| Crystal | Symmetry | Case | Functional | Enthalpy of formation [eV atom⁻¹] | observed |
|---|---|---|---|---|---|
| HgF | I4/mmm | - | r²SCAN0 | -1.4 | formation enthalpy -485 kJ/mol for Hg2F2 |
| Rh3Ni3Ru2Al8 | P4/mmm, tetragonal | P4/mmm site ordering, fraction of unlike pairs = 83% | r2SCAN | -0.9 | - |